DFT results

HSE06+SOC run on ZnP in Pbca finished: intrinsic electrical conductivity divided by the relaxation time at 900 K = 0.0021 ×10¹⁸ per Ω m s
r2SCAN+SOC run on suredaite (SnPbS3) (remark: The undoped crystal's own electrons and holes change the coefficient by 10 μV/K or more up to 10¹⁸ per cm³ at 900 K, and the second set's often at heavier doping and lower temperature too. Those values hang on the gap, and on giving electrons and holes the same relaxation time. r2SCAN usually makes a gap too narrow. HSE06 gives these bands a gap of 1.56 eV) finished: intrinsic electrical conductivity divided by the relaxation time at 600 K = 0.00012 ×10¹⁸ per Ω m s, intrinsic electrical conductivity divided by the relaxation time at 900 K = 0.0091 ×10¹⁸ per Ω m s
r2SCAN+SOC run on ZrCuCsSe3 in Cmcm (remark: The undoped crystal's own electrons and holes change the coefficient by 10 μV/K or more up to 10¹⁹ per cm³ at 600 K and up to 10¹⁹ at 900 K, and the second set's often at heavier doping and lower temperature too. Those values hang on the gap, and on giving electrons and holes the same relaxation time. r2SCAN usually makes a gap too narrow. HSE06 gives these bands a gap of 0.95 eV) finished: relaxation-time-normalized electrical conductivity of the undoped crystal parallel to the a axis at 300 K = 0.00081 ×10¹⁸ per Ω m s, relaxation-time-normalized electrical conductivity of the undoped crystal parallel to the a axis at 600 K = 0.24 ×10¹⁸ per Ω m s, relaxation-time-normalized electrical conductivity of the undoped crystal parallel to the a axis at 900 K = 1.9 ×10¹⁸ per Ω m s, b-axis electrical conductivity per relaxation time σ/τ of the undoped material at 300 K = 2.6e-05 ×10¹⁸ per Ω m s, b-axis electrical conductivity per relaxation time σ/τ of the undoped material at 600 K = 0.0042 ×10¹⁸ per Ω m s, b-axis electrical conductivity per relaxation time σ/τ of the undoped material at 900 K = 0.023 ×10¹⁸ per Ω m s
HSE06+SOC run on SrBaTe4 in P4/nbm finished: relaxation-time-normalized electrical conductivity of the undoped crystal parallel to the a axis at 600 K = 0.0014 ×10¹⁸ per Ω m s, relaxation-time-normalized electrical conductivity of the undoped crystal parallel to the a axis at 900 K = 0.056 ×10¹⁸ per Ω m s, ratio of c-axis electrical conductivity to relaxation time at 600 K without doping = 0.00020 ×10¹⁸ per Ω m s, ratio of c-axis electrical conductivity to relaxation time at 900 K without doping = 0.0068 ×10¹⁸ per Ω m s
r2SCAN+SOC run on In7RhGeO8 in F-43m (remark: The undoped crystal's own electrons and holes change the coefficient by 10 μV/K or more up to 10¹⁹ per cm³ at 900 K, and the second set's often at heavier doping and lower temperature too. Those values hang on the gap, and on giving electrons and holes the same relaxation time. r2SCAN usually makes a gap too narrow. HSE06 gives these bands a gap of 1.66 eV; The holes are so heavy that they may hop rather than move in bands, which the calculation assumes) finished: intrinsic electrical conductivity divided by the relaxation time at 900 K = 0.029 ×10¹⁸ per Ω m s
r2SCAN+SOC run on digallium pentatelluride (Ga2Te5) in Cc (remark: The undoped crystal's own electrons and holes change the coefficient by 10 μV/K or more up to 10¹⁹ per cm³ at 900 K, and the second set's often at heavier doping and lower temperature too. Those values hang on the gap, and on giving electrons and holes the same relaxation time. r2SCAN usually makes a gap too narrow. HSE06 gives these bands a gap of 1.11 eV) finished: intrinsic conductivity normalised by the scattering time τ along the axis of highest σ at 600 K = 0.0056 ×10¹⁸ per Ω m s, intrinsic conductivity normalised by the scattering time τ along the axis of highest σ at 900 K = 0.17 ×10¹⁸ per Ω m s, undoped σ/τ along the second-best conducting axis at 600 K = 0.0015 ×10¹⁸ per Ω m s, undoped σ/τ along the second-best conducting axis at 900 K = 0.043 ×10¹⁸ per Ω m s, lowest principal conductivity over scattering time at 600 K without doping = 0.00073 ×10¹⁸ per Ω m s, lowest principal conductivity over scattering time at 900 K without doping = 0.020 ×10¹⁸ per Ω m s
HSE06+SOC run on LaPS in Pnma finished: relaxation-time-normalized electrical conductivity of the undoped crystal parallel to the a axis at 600 K = 0.0069 ×10¹⁸ per Ω m s, relaxation-time-normalized electrical conductivity of the undoped crystal parallel to the a axis at 900 K = 0.12 ×10¹⁸ per Ω m s, b-axis electrical conductivity per relaxation time σ/τ of the undoped material at 600 K = 0.0065 ×10¹⁸ per Ω m s, b-axis electrical conductivity per relaxation time σ/τ of the undoped material at 900 K = 0.12 ×10¹⁸ per Ω m s, ratio of c-axis electrical conductivity to relaxation time at 600 K without doping = 0.0048 ×10¹⁸ per Ω m s, ratio of c-axis electrical conductivity to relaxation time at 900 K without doping = 0.083 ×10¹⁸ per Ω m s
r2SCAN+SOC run on Ba2YGaTe5 in Cmc21 (remark: The undoped crystal's own electrons and holes change the coefficient by 10 μV/K or more up to 10¹⁸ per cm³ at 600 K and up to 10¹⁹ at 900 K, and the second set's often at heavier doping and lower temperature too. Those values, of which some even have their sign reversed, hang on the gap, and on giving electrons and holes the same relaxation time. r2SCAN usually makes a gap too narrow. HSE06 gives these bands a gap of 0.82 eV) finished: intrinsic electrical conductivity divided by the relaxation time at 300 K = 7.6e-05 ×10¹⁸ per Ω m s, intrinsic electrical conductivity divided by the relaxation time at 600 K = 0.027 ×10¹⁸ per Ω m s, intrinsic electrical conductivity divided by the relaxation time at 900 K = 0.25 ×10¹⁸ per Ω m s